DFT results

With DFT (r2SCAN), we obtain for scheelite F$_{4}$LiLu an elastic constant C$_{11}$ of 138 GPa, an elastic constant C$_{12}$ of 59.2 GPa, an elastic constant C$_{13}$ of 68.1 GPa, an elastic constant C$_{33}$ of 182 GPa, an elastic constant C$_{44}$ of 42.9 GPa and an elastic constant C$_{66}$ of 22.2 GPa.

With DFT (r2SCAN), we obtain for KHg2-type Al$_{2}$Sr an elastic constant C$_{11}$ of 100 GPa, an elastic constant C$_{12}$ of 19.7 GPa, an elastic constant C$_{13}$ of 28.8 GPa, an elastic constant C$_{22}$ of 94.7 GPa, an elastic constant C$_{23}$ of 30.2 GPa and an elastic constant C$_{33}$ of 75.4 GPa.

With DFT (r2SCAN), we obtain for RhPdBi in P4/nmm (remark: elastically unstable) an elastic constant C$_{11}$ of 165 GPa, an elastic constant C$_{12}$ of 96.0 GPa, an elastic constant C$_{13}$ of 102 GPa, an elastic constant C$_{33}$ of 212 GPa, an elastic constant C$_{44}$ of -19.1 GPa and an elastic constant C$_{66}$ of 57.1 GPa.

With r2SCAN+U, we obtain for FeMn$_{5}$O$_{24}$P$_{6}$ in P1 an elastic constant C$_{11}$ of 214 GPa, an elastic constant C$_{12}$ of 102 GPa, an elastic constant C$_{13}$ of 113 GPa, an elastic constant C$_{22}$ of 238 GPa, an elastic constant C$_{23}$ of 96.4 GPa and an elastic constant C$_{33}$ of 199 GPa.

With r2SCAN+rVV10, we obtain for AgCuGa$_{2}$Se$_{2}$Te$_{2}$ in C2 an elastic constant C$_{44}$ of 28.2 GPa, an elastic constant C$_{55}$ of 14.6 GPa, an elastic constant C$_{66}$ of 30.5 GPa, an elastic constant C$_{15}$ of 0.7 GPa, an elastic constant C$_{25}$ of 0.8 GPa and an elastic constant C$_{35}$ of 0.5 GPa.

Calculations on FeGaLa$_{2}$O$_{6}$ in P2$_{1}$/c with r2SCAN+U yield an elastic constant C$_{11}$ of 318 GPa, an elastic constant C$_{12}$ of 120 GPa, an elastic constant C$_{13}$ of 143 GPa, an elastic constant C$_{22}$ of 264 GPa, an elastic constant C$_{23}$ of 112 GPa and an elastic constant C$_{33}$ of 276 GPa.

With DFT (r2SCAN), we obtain for Tl2Ag3(PO4)3 in C2/c an elastic constant C$_{11}$ of 130 GPa, an elastic constant C$_{12}$ of 61.9 GPa, an elastic constant C$_{13}$ of 80.9 GPa, an elastic constant C$_{22}$ of 109 GPa, an elastic constant C$_{23}$ of 61.2 GPa and an elastic constant C$_{33}$ of 141 GPa.

Calculations on C$_{18}$La$_{11}$Ru$_{12}$ in I$\bar{4}$3m with DFT (r2SCAN) yield an elastic constant C$_{11}$ of 228 GPa, an elastic constant C$_{12}$ of 106 GPa and an elastic constant C$_{44}$ of 64.0 GPa.

Calculations on PtTaTi$_{2}$ in Ama2 with DFT (r2SCAN) yield an elastic constant C$_{11}$ of 348 GPa, an elastic constant C$_{12}$ of 110 GPa, an elastic constant C$_{13}$ of 109 GPa, an elastic constant C$_{22}$ of 320 GPa, an elastic constant C$_{23}$ of 159 GPa and an elastic constant C$_{33}$ of 320 GPa.

Calculations on Al$_{2}$Ru$_{2}$Sc in P4/mbm with DFT (r2SCAN) (remark: elastically unstable) yield an elastic constant C$_{11}$ of 172 GPa, an elastic constant C$_{12}$ of 244 GPa, an elastic constant C$_{13}$ of 82.2 GPa, an elastic constant C$_{33}$ of 354 GPa, an elastic constant C$_{44}$ of 79.3 GPa and an elastic constant C$_{66}$ of 54.3 GPa.

With r2SCAN+U and HSE06, we obtain for BiNi$_{2}$O$_{6}$Sc in R3 an elastic constant C$_{11}$ of 286 GPa, an elastic constant C$_{12}$ of 135 GPa, an elastic constant C$_{13}$ of 119 GPa, an elastic constant C$_{33}$ of 237 GPa, an elastic constant C$_{44}$ of 88.0 GPa and an elastic constant C$_{14}$ of -4.7 GPa.

Calculations on C$_{11}$H$_{6}$AgNO$_{4}$ in P$\bar{1}$ with r2SCAN+rVV10 yield an elastic constant C$_{45}$ of 2.5 GPa, an elastic constant C$_{46}$ of 2.0 GPa and an elastic constant C$_{56}$ of 0.2 GPa.

With r2SCAN+rVV10, we obtain for NH$_{4}$Gd(C$_{2}$O$_{4}$)$_{2}$·H$_{2}$O in P2/c an elastic constant C$_{11}$ of 41.6 GPa, an elastic constant C$_{12}$ of 23.1 GPa, an elastic constant C$_{13}$ of 28.7 GPa, an elastic constant C$_{22}$ of 53.1 GPa, an elastic constant C$_{23}$ of 16.7 GPa and an elastic constant C$_{33}$ of 39.5 GPa.

With DFT (r2SCAN), we obtain for Al$_{3}$Hf$_{2}$ in P4/m an elastic constant C$_{16}$ of -4.6 GPa.

With r2SCAN+rVV10, we obtain for La$_{4}$N$_{2}$Se$_{3}$ in C2/m an elastic constant C$_{46}$ of 9.3 GPa.

With DFT (r2SCAN), we obtain for monoclinic CrO$_{4}$Sr an elastic constant C$_{44}$ of 27.2 GPa, an elastic constant C$_{55}$ of 19.4 GPa, an elastic constant C$_{66}$ of 23.0 GPa, an elastic constant C$_{15}$ of 0.3 GPa, an elastic constant C$_{25}$ of -9.0 GPa and an elastic constant C$_{35}$ of -4.9 GPa.